Calculated properties

α-Al2O3 [R-3c], Ca on Al's site next to La on Al's site by PBE0 (remark: the host may rearrange around Ca_Al–La_Al(+1)) => pairing energy for Ca<sub>Al</sub><sup>0</sup> + La<sub>Al</sub><sup>+</sup> ⇌ (Ca<sub>Al</sub>-La<sub>Al</sub>)<sup>+</sup> (positive = bound) 0.67 eV
BeBrCl<sub>3</sub>Cu<sub>2</sub> [No. 8] by HSE06 hybrid DFT => lowest Γ-point phonon frequency excluding acoustic modes (imaginary reported as negative) 52.35 cm-1
AlAuLa [No. 12] by DFT (PBEsol) => formation energy per atom -0.63 eV per atom
Ag3Ga6Al [P-3m1] by r2SCAN meta-GGA => elastic tensor component C<sub>11</sub> 96.3 GPa, elastic tensor component C<sub>12</sub> 64.6 GPa, elastic tensor component C<sub>13</sub> 58.0 GPa, elastic tensor component C<sub>33</sub> 162 GPa, elastic tensor component C<sub>44</sub> 29.0 GPa, elastic tensor component C<sub>14</sub> 5.2 GPa
Al<sub>2</sub>Mg<sub>2</sub>S<sub>3</sub>Te<sub>2</sub> [No. 164] by optB86b-vdW => lowest Γ-point phonon frequency excluding acoustic modes (imaginary reported as negative) 31.72 cm-1
AuCu<sub>2</sub>Rh [No. 123] by r2SCAN meta-GGA => g(E<sub>F</sub>) 0.79 per eV per atom
As<sub>2</sub>Rh<sub>3</sub>Sc [No. 12] by r2SCAN meta-GGA => number of 3d electrons per scandium atom in filled states 1.8, occupied Sc 3d band center relative to the Fermi level -2.42 eV, number of 4d electrons per rhodium atom in filled states 8.2, occupied Rh 4d band center relative to the Fermi level -2.94 eV, number of 4s electrons per arsenic atom in filled states 1.5, occupied As 4s band center relative to the Fermi level -12.53 eV
C12H24Ba2Cl2N4NiO18 [P-1] by r2SCAN+U+rVV10 => EFG V<sub>zz</sub> (Ba) 4.43 ×10²¹ V/m², η of the EFG at Ba 0.20, size of the Ba NMR quadrupolar coupling C<sub>Q</sub> 25.3 MHz, Ba NQR frequency ν<sub>NQR</sub> (highest line) 12.7 MHz, EFG V<sub>zz</sub> (Ni) -3.92 ×10²¹ V/m², η of the EFG at Ni 0.98
Mn2Ti2O5Br2 [I4/mmm] by r2SCAN+U+rVV10 => mean atomic volume 15.9 Å³ per atom
NbRh<sub>2</sub>Ru<sub>2</sub>W [No. 44] by SevenNet-0 (machine-learned potential) => lowest Γ-point phonon frequency excluding acoustic modes (imaginary reported as negative) -82.20 cm-1
monolayer ZrNCl on Cu(110) by r2SCAN+rVV10 => rigid work of separation 0.501 J/m^2, interlayer distance 2.47 Å, contact work function 4.47 eV
chalcopyrite CuInTe<sub>2</sub>(103) with a tetragonal AgInSe<sub>2</sub>(103) overlayer by r2SCAN+rVV10 with dielectric-dependent hybrid r2SCAN band edges (remark: not checked against measurements) => valence band step from the substrate to the film -0.80 eV, conduction band step from the substrate to the film -0.53 eV
F<sub>4</sub>FeSb [No. 12] by r2SCAN+U => mass density 4.14 g/cm³
ordered GaGeSe<sub>0.5</sub>S<sub>0.5</sub> [No. 160] by HSE06 hybrid DFT => theoretical minimum direct band gap 0.94 eV, theoretical band gap with SOC 0.83 eV
P3121 AlAsO4(01-12) on R-3c Al2O3(01-12) by r2SCAN+rVV10 => interfacial work of separation 1.86 J/m^2, shortest interfacial contact distance 1.76 Å
RbAu (rubidium auride) [No. 225], temperature: 300 by Boltzmann equation in PET-MAD, on a structure that the potential relaxed and DFT didn't => MLIP-predicted mean relative line width of the phonon modes at 300 K from the Peierls-Boltzmann equation 5.03 %
CuPd(110) in contact with X2 oxyorthosilicate-type Y<sub>2</sub>SiO<sub>5</sub>(−111) by r2SCAN+rVV10 (remark: this method failed a lab check: a work of adhesion's change between two substrates) => interfacial work of separation 1.17 J/m^2, adhesion energy W<sub>ad</sub> (capped at twice the metal's surface energy) 1.17 J/m^2, equilibrium contact angle 113 degrees
Y2FeCo3 [R-3m] by PET-OMat-S (machine-learned potential) => elastic stiffness c44 32.79 GPa, isotropic Poisson ratio (VRH) 0.359, isotropic aggregate V<sub>P</sub> 4.376 km s⁻¹, transverse sound velocity v<sub>t</sub> of the polycrystalline aggregate 2.053 km s⁻¹, Debye temperature from elastic constants 276.3 K
AgGaY<sub>2</sub> [No. 38] by r2SCAN meta-GGA => interband contribution to ε<sub>2</sub> at 0.5 eV 44, interband contribution to ε<sub>2</sub> at 0.75 eV 41, interband contribution to ε<sub>2</sub> at 1 eV 34, interband contribution to ε<sub>2</sub> at 1.25 eV 33, interband contribution to ε<sub>2</sub> at 1.5 eV 21, interband contribution to ε<sub>2</sub> at 2 eV 14
Pd<sub>2</sub>ScZn [No. 225] by r2SCAN meta-GGA => bare Drude plasma energy 6.67 eV, position of the lowest plasmon resonance 11.95 eV, plasmonic quality factor −ε<sub>1</sub>/ε<sub>2</sub> at 633 nm 0.26, solar absorptance of an opaque sample 36 %, fraction of daylight transmitted by a 10-nm-thick film 46 %, average interband contribution to Im(ε) in the 800–2500 nm range 12
DyHg [No. 221] by r2SCAN meta-GGA => incompressibility 76 GPa
Cr<sub>2</sub>Te<sub>3</sub> (chromium(III) telluride) [No. 163], (10-11)-oriented surface, a half-occupied layer of Cr termination above Te by r2SCAN meta-GGA => surface energy σ 0.65 J/m^2
Ce2Ni7-type Ni<sub>7</sub>Y<sub>2</sub> by r2SCAN meta-GGA => Y 4d partial density of states at the Fermi level per eV per Y atom 0.38, Ni 3d partial density of states at the Fermi level per eV per Ni atom 0.79
TiAuGa2 [Cmcm] by r2SCAN meta-GGA => volume-normalized absorption cross section of a small nanosphere in water (400–700 nm) 11 μm²/μm³, volume-normalized absorption cross section of a small nanosphere in water (700–1350 nm) 3.7 μm²/μm³